Simulation summary

DFT (PBEsol) predicts that La1 N2 Y1 (P4/nmm) (4/4 superlattice) has a density of electronic states g(E) within roughly 0.4 eV on either side of the Fermi level of 0.106 states/eV per atom.
LAK predicts that CaNi2AlSi (I-4m2) has a density of electronic states g(E) within roughly 0.2 eV on either side of the Fermi level of 0.536 states/eV per atom.
DFT (r2SCAN) gives crystalline Zr3AlC4 on amorphous HfSiO4 with 7 O/nm² between them (remark: a learned potential made the glass) an electrode work function (WF) after interface cleavage of 4.563 eV.
DFT (r2SCAN) gives In5 Ir2 Mg4 (P2/m) an electron occupation of the 5d subshell per iridium atom of 8.5, an occupied Ir 5d band centre relative to E_F of -2.30 eV, an electron occupation of the 5s subshell per indium atom of 1.3, an occupied In 5s band centre relative to E_F of -5.38 eV, an electron occupation of the 5p subshell per indium atom of 2.3 and an occupied In 5p band centre relative to E_F of -3.19 eV.
r²SCAN+rVV10 gives CsScSiS4 (P21/m) an electron DOS mass m_de of 2.1 m_0, an electron effective density of states (Nc) at 300 K of 7.6e+19 per cm³, an energy of the next conduction band above the lowest one of 0.26 eV, an effective mass (holes) of 1.3 m_0, an effective hole mass for density of states calculations of 5.5 m_0 and an effective density of states in the valence band at 300 K of 3.2e+20 per cm³.
DFT (r2SCAN) gives Sr2Pd4GeSi3 (P-4m2) (remark: metallic, and in good metals electrons carry most of the heat) a bulk modulus divided by modulus of rigidity of 2.57, a longitudinal sound velocity v_L of 4.80 km s⁻¹, a sound velocity v_T (shear mode) of 2.43 km s⁻¹, an average speed of sound of 2.72 km s⁻¹, a Debye temperature (Θ_D) of 305 K and a minimum lattice thermal conductivity of 0.76 W m-1 K-1.
DFT (r2SCAN) predicts that Ge3 Pd5 Sr2 (Ibam) has an average volume per atom of 20.0 Å3/atom.
r²SCAN with spin–orbit coupling gives electrons in AgC2O2 (P21/c) a maximum power factor divided by relaxation time at 300 K of 3.2 ×10¹⁰ W/(m K² s), a maximum power factor divided by relaxation time at 600 K of 9.2 ×10¹⁰ W/(m K² s) and a maximum power factor divided by relaxation time at 900 K of 16 ×10¹⁰ W/(m K² s).